First-principles data

crystal & functional & result \\
\hline
Sr in a 10 nm thick Ga$_{18}$In$_{18}$N$_{36}$ layer & VASP (PBE+U) & defect level (VBM = 0) 0.7751 eV; log10 of the trap-assisted (SRH) recombination lifetime -8.89 s; log10 of the IQE at an injection current density of 10 A/cm² -1.84 % \\
Sr in Al8Ga28N36 & VASP (HSE06 on PBE+U geometries) & defect level (VBM = 0) 1.180 eV; hole-capture barrier energy 0.235 eV; T$_{peak}$ (DLTS) 563 K; emission energy 2.01 eV \\
Al$_5$Ga$_{31}$N$_{36}$ containing magnesium as an impurity & VASP (PBE+U) & defect level (VBM = 0) 0.3590 eV; hole-capture barrier energy 0.000238 eV; T$_{peak}$ (DLTS) 144 K; emission energy 2.80 eV \\
Sr–O complex in Al$_5$Ga$_{31}$N$_{36}$ & VASP (PBE+U) & defect level (VBM = 0) 0.6023 eV; log10(c$_p$) -6.60 cm³/s; T$_{peak}$ (DLTS) 280 K; emission energy 2.46 eV \\
Li–O in 4 nm of Ga18In18N36 & HSE06 with charge correction, with the valence edge from PBE+U shifted to HSE06 & defect level (VBM = 0) 0.7149 eV \\
Al$_{12}$Ga$_{20}$In$_4$N$_{36}$ containing mercury as an impurity & VASP (PBE) & defect level (VBM = 0) 0.4844 eV; hole-capture barrier energy 0.303 eV; T$_{peak}$ (DLTS) 273 K; emission energy 2.78 eV \\
As in Al10Ga26N36 & VASP (PBE) & defect level (VBM = 0) 0.2725 eV; hole-capture barrier energy 0.00169 eV; log10(c$_p$) -6.39 cm³/s; emission energy 3.38 eV \\
Al$_{18}$Ga$_{12}$In$_6$N$_{36}$ containing mercury as an impurity & VASP (PBE) & defect level (VBM = 0) 0.5846 eV; hole-capture barrier energy 0.377 eV; radiative capture coefficient C$_n$ 0.590 10⁻¹³ cm³/s \\
Ga$_{32}$In$_4$N$_{36}$ containing strontium as an impurity & VASP (PBE+U) & defect level (VBM = 0) 0.9031 eV; hole-capture barrier energy 0.120 eV; log10(c$_p$) -7.23 cm³/s; radiative capture coefficient C$_n$ 0.0645 10⁻¹³ cm³/s \\
Al$_{25}$Ga$_5$In$_6$N$_{36}$ containing carbon as an impurity & VASP (PBE+U) & defect level (VBM = 0) 1.316 eV; log10(c$_p$) -9.74 cm³/s; T$_{peak}$ (DLTS) 676 K; radiative capture coefficient C$_n$ 0.293 10⁻¹³ cm³/s \\
(Ba, O) defect pair in the Ga$_{26}$In$_{10}$N$_{36}$ layer (d = 20 nm) & VASP (PBE+U) & defect level (VBM = 0) 0.5836 eV; log10 of the trap-assisted (SRH) recombination lifetime -4.68 s \\
C in 4 nm of Ga17In19N36 & VASP (HSE06 on PBE+U geometries) & defect level (VBM = 0) 0.9073 eV; log10 of the trap-assisted (SRH) recombination lifetime -8.97 s; η$_{int}$ at 1000 A/cm² 10.6 % \\